First-principles data

DFT (r2SCAN) predicts that Mg3MnNi4 (Im-3m, No. 229) has a magnetic moment of 5.46 μB/formula unit. PBE+U predicts that CuMnAs2O7 (C2, No. 5) has a magnetic moment of 0.00 μB/formula unit. RPBE predicts that BaSrFeBiO6 (F-43m) (remark: not the ground state) has a magnetic moment of 2.95 μB/formula unit. DFT (PBEsol) gives MnFe5Pt2 (I4/mmm, No. 139) (remark: another spin order may be lower) a magnetic moment of 16.80 μB/formula unit.